First-principles data

crystal & space group & theory & remark & B/G & longitudinal sound velocity vL [km/s] & sound velocity vT (shear mode) [km/s] & mean acoustic wave velocity [km/s] & Debye temp. [K] & amorphous limit of the lattice thermal conductivity [W/m-K] \\
\hline
YMg5Ag6 & P2/m & DFT-r2SCAN & metallic, and in good metals electrons carry most of the heat & 2.68 & 4.10 & 2.05 & 2.29 & 255 & 0.64 \\